First-principles data

r2SCAN+U and HSE06 run on CoLa3O6 in Cmc21 finished: wavenumber ν̃ of the most intense IR line = 274 cm^-1, IIR of the strongest band = 998 km/mol, total infrared absorption intensity = 8793 km/mol, highest polar LO phonon frequency = 667 cm^-1
r2SCAN+U+rVV10 run on Co2RbCsCl6 in C2/c finished: formation energy relative to the convex hull = 75 meV atom⁻¹, ρ_calc = 2.74 g cm⁻³